DFT results

Crystal & Symmetry & System & Theory & Maximum distance from P to its first-shell neighbors [Å] & Lattice strain perpendicular to the (001) planes [%] \\
\hline
Al2 As3 Ga2 P1 & #42 & -1.5% biaxial strain in the (001) plane & r²SCAN & 2.369 & 1.348 \\